Calculated properties

tetragonal Fe3Ta2Zr [P4/mmm] was studied in PBEsol+DMFT, where its electronic heat capacity coefficient equals 41.994 mJ/(mol K²).
tetragonal AlCoCuO4 [P4_122] was studied in r2SCAN+U, where its electronic density of states at the Fermi level N(EF) equals 0.08 per eV per atom, its γ_bare equals 1.26 mJ/(mol K²) and its crystal density equals 5.43 g/cm3.
Within r2SCAN+rVV10, GaGeAsSe [P3m1] is found to have a constant-volume heat capacity at 50 K of 31.2 J/(mol K), a constant-volume heat capacity at 100 K of 61.6 J/(mol K), a constant-volume heat capacity at 200 K of 86.0 J/(mol K), a constant-volume heat capacity at 298 K of 93.2 J/(mol K), a constant-volume heat capacity at 600 K of 98.0 J/(mol K) and a constant-volume heat capacity at 1000 K of 99.2 J/(mol K).
AuInS2 [R-3m] was studied in r²SCAN, where its constant-volume heat capacity at 50 K equals 35.2 J/(mol K), its constant-volume heat capacity at 100 K equals 59.2 J/(mol K), its constant-volume heat capacity at 200 K equals 83.2 J/(mol K), its constant-volume heat capacity at 298 K equals 91.2 J/(mol K), its constant-volume heat capacity at 600 K equals 97.6 J/(mol K) and its constant-volume heat capacity at 1000 K equals 98.8 J/(mol K).
Ba3MgTe2O9 [P-3m1] was studied in r²SCAN, where its distance to the convex hull equals 96 meV atom⁻¹, its energy of cohesion equals 4.81 eV atom⁻¹, its electronic density of states at the Fermi level N(EF) equals 0.009 per eV per atom, its γ_bare equals 0.3 mJ/(mol K²), its crystal density equals 6.44 g/cm3 and its E_form (SOC) equals -2.274 eV atom⁻¹.
rhombohedral InZr2N [R-3m] was studied in r²SCAN, where its min. optical phonon freq. at Γ (imag. as negative) equals 89.27 cm^-1, its coefficient of linear expansion at 300 K averaged over the three principal axes equals 8.528 ×10⁻⁶ K⁻¹, its macroscopic Grüneisen parameter at 300 K equals 1.694, its Cp (300 K) equals 90.12 J/(mol K) and its entropy at 298.15 K equals 113.68 J/(mol K).
Within r²SCAN, tetragonal AlPd2ScSr [I-4m2] is found to have a distance to the convex hull of 67 meV atom⁻¹, an energy of cohesion of 4.25 eV atom⁻¹, an electronic density of states at the Fermi level N(EF) of 0.64 per eV per atom, a γ_bare of 7.55 mJ/(mol K²) and a crystal density of 5.68 g/cm3.
orthorhombic ZnIrTa [Cmcm] was studied in r²SCAN, where its distance to the convex hull equals 0.0 meV atom⁻¹, its energy of cohesion equals 6.02 eV atom⁻¹, its electronic density of states at the Fermi level N(EF) equals 0.41 per eV per atom, its γ_bare equals 2.91 mJ/(mol K²), its crystal density equals 15.49 g/cm3 and its E_form (SOC) equals -0.517 eV atom⁻¹.
Within PBEsol+DMFT, ZnTi2O4 [Cmcm] is found to have an electronic heat capacity coefficient of 8.953 mJ/(mol K²).
Within r²SCAN, triclinic Ti13Se24 [P-1] is found to have a distance to the convex hull of 0.0 meV atom⁻¹, an energy of cohesion of 4.60 eV atom⁻¹, an electronic density of states at the Fermi level N(EF) of 0.41 per eV per atom, a γ_bare of 35.9 mJ/(mol K²) and a crystal density of 5.11 g/cm3.
Within PBEsol+DMFT, cubic ordered Ti0.5Zr0.5Zn [Fm-3m] is found to have an electronic heat capacity coefficient of 0.942 mJ/(mol K²).
cubic RhCo3Si8 [Pm-3m] was studied in r²SCAN, where its coefficient of linear expansion at 300 K averaged over the three principal axes equals 8.014 ×10⁻⁶ K⁻¹, its macroscopic Grüneisen parameter at 300 K equals 1.737, its Cp (300 K) equals 260.3 J/(mol K) and its entropy at 298.15 K equals 257.0 J/(mol K).
monoclinic GeBr2F10 [P2_1/c] was studied in r2SCAN+rVV10, where its vibrational entropy at 50 K equals 47 J/(mol K), its vibrational entropy at 100 K equals 120 J/(mol K), its vibrational entropy at 200 K equals 247 J/(mol K), its vibrational entropy at 298 K equals 344 J/(mol K), its vibrational entropy at 600 K equals 547 J/(mol K) and its vibrational entropy at 1000 K equals 706 J/(mol K).
Within PBEsol+DMFT, tetragonal NiRu [P4/nmm] is found to have an electronic heat capacity coefficient of 8.480 mJ/(mol K²).
melt-quenched amorphous La0.6Ti0.25Zr0.1Si0.05O1.7 was studied in r2SCAN+rVV10 (remark: a learned potential made the glass), where its vibrational entropy (300 K) equals 2.72 k_B per atom and its ZPE equals 61.1 meV atom⁻¹.
zinc-blende GaBi [F-43m] was studied in GGA-PBEsol, where its coefficient of linear expansion at 300 K averaged over the three principal axes equals 6.021 ×10⁻⁶ K⁻¹, its macroscopic Grüneisen parameter at 300 K equals 0.600, its Cp (300 K) equals 48.62 J/(mol K) and its entropy at 298.15 K equals 91.94 J/(mol K).
tetragonal InLuN2 [I4_1/amd] was studied in GGA-PBEsol, where its min. optical phonon freq. at Γ (imag. as negative) equals 117.6 cm^-1, its coefficient of linear expansion at 300 K averaged over the three principal axes equals 9.248 ×10⁻⁶ K⁻¹, its linear thermal expansivity normal to the c-axis at 300 K equals 9.732 ×10⁻⁶ K⁻¹, its CTE ∥ c at 300 K equals 8.281 ×10⁻⁶ K⁻¹, its macroscopic Grüneisen parameter at 300 K equals 1.862 and its Cp (300 K) equals 85.00 J/(mol K).
hexagonal NiSr3 [P6_322] was studied in PBEsol+DMFT, where its electronic heat capacity coefficient equals 1.920 mJ/(mol K²).
Within PBEsol+DMFT, cubic MoSrS3 [Pm-3m] is found to have an electronic heat capacity coefficient of 8.265 mJ/(mol K²).
Within r2SCAN+rVV10, monoclinic C5H9NO2PbS [P2_1] is found to have a vibrational entropy at 50 K of 30 J/(mol K), a vibrational entropy at 100 K of 76 J/(mol K), a vibrational entropy at 200 K of 158 J/(mol K), a vibrational entropy at 298 K of 226 J/(mol K), a vibrational entropy at 600 K of 395 J/(mol K) and a vibrational entropy at 1000 K of 566 J/(mol K).
Within r²SCAN, rhombohedral Pb2Pd3S2 [R-3m] is found to have a distance to the convex hull of 9 meV atom⁻¹, an energy of cohesion of 3.89 eV atom⁻¹, an electronic density of states at the Fermi level N(EF) of 0.26 per eV per atom, a γ_bare of 4.27 mJ/(mol K²), a crystal density of 9.09 g/cm3 and an E_form (SOC) of -0.442 eV atom⁻¹. In experiments on Pb2Pd3S2 (laflammeite, monoclinic), the density is 9.41 g/cm³ (natural mineral, calculated from X-ray cell).
Within r2SCAN+rVV10, LaFe [Fmmm] is found to have a distance to the convex hull of 228 meV atom⁻¹, an energy of cohesion of 4.35 eV atom⁻¹, an electronic density of states at the Fermi level N(EF) of 0.72 per eV per atom, a γ_bare of 3.38 mJ/(mol K²) and a crystal density of 6.20 g/cm3.
Within r²SCAN, La3Pd4Sb4 [Immm] is found to have a distance to the convex hull of 39 meV atom⁻¹, an energy of cohesion of 4.58 eV atom⁻¹, an electronic density of states at the Fermi level N(EF) of 0.37 per eV per atom, a γ_bare of 9.6 mJ/(mol K²), a crystal density of 8.14 g/cm3 and an E_form (SOC) of -1.083 eV atom⁻¹.
tetragonal Au2Ni [I4/mmm] was studied in PBEsol+DMFT, where its electronic heat capacity coefficient equals 7.869 mJ/(mol K²).
monoclinic CuFeSb4 [P2/m] was studied in r²SCAN, where its distance to the convex hull equals 91 meV atom⁻¹, its energy of cohesion equals 3.03 eV atom⁻¹, its electronic density of states at the Fermi level N(EF) equals 0.43 per eV per atom, its γ_bare equals 6.06 mJ/(mol K²), its crystal density equals 7.55 g/cm3 and its E_form (SOC) equals 0.092 eV atom⁻¹.
The (110) surface of TiAuZn2 [Fm-3m] (4.4 Å film) was studied in PBEsol+DMFT, where its electronic heat capacity coefficient equals 15.004 mJ/(mol K²).
monoclinic SnAg3La2Se6 [C2/m] was studied in r2SCAN+rVV10, where its distance to the convex hull equals 102 meV atom⁻¹, its energy of cohesion equals 4.19 eV atom⁻¹, its electronic density of states at the Fermi level N(EF) equals 0.37 per eV per atom, its γ_bare equals 10.4 mJ/(mol K²), its crystal density equals 6.70 g/cm3 and its E_form (SOC) equals -1.049 eV atom⁻¹.
cubic Al4Mn4WCr3Mo4 [P-43m] was studied in PBEsol+DMFT, where its electronic heat capacity coefficient equals 110.99 mJ/(mol K²).
monoclinic InRhCa4 [C2/c] was studied in r²SCAN, where its distance to the convex hull equals 0.0 meV atom⁻¹, its energy of cohesion equals 3.12 eV atom⁻¹, its electronic density of states at the Fermi level N(EF) equals 0.41 per eV per atom, its γ_bare equals 5.76 mJ/(mol K²) and its crystal density equals 3.52 g/cm3.
CdAlSbSe [R3m] was studied in r²SCAN, where its entropy at 298.15 K equals 148.64 J/(mol K).
rhombohedral TiLa2Te [R-3m] (in the unit cell of La2IrTe) was studied in PBEsol+DMFT, where its electronic heat capacity coefficient equals 60.24 mJ/(mol K²).
Within PBEsol+DMFT, tetragonal CuMgO2 [P4/mmm] is found to have an electronic heat capacity coefficient of 5.020 mJ/(mol K²).